compound  space group  case  method  result
Si0.1875Ge0.8125/Si on Si0.875Ge0.125(001)  -  -  HSE06 + SOC  electron barrier from the first layer into the second -0.375 eV; hole barrier from the first layer into the second 0.791 eV; calculated first layer's gap 0.631 eV; calculated second layer's gap 1.05 eV
Co2Pt  Pnma  (100) surface, 7.7 Å film  DFT (PBEsol)  density of states within about 0.2 eV of the Fermi level 1.098 states/eV per atom; spin polarisation near the Fermi level -57.40 %; largest spin moment on one atom 1.978 μB